In3AlP4 (P-43m) by HSEsol -> unit cell volume 189.5 Å³, number of formula units Z 1, volume per atom 23.69 Å³
TlGeF3 (P1, No. 1) by r2SCAN meta-GGA -> volume of the conventional unit cell 103.7 Å³, number of atoms in the cell 5, volume per atom 20.74 Å³